* ordered Hf0.75Ti0.25O2 (space group Amm2, #38): MACE-MPA-0 (machine-learned potential) volume of the unit cell 264.5 Å³, number of atoms in the cell 24, volume per atom 11.02 Å³
* NaHfF5 (space group Fmm2): hybrid DFT (HSE06) unit cell volume 416.1 Å³, number of formula units Z 4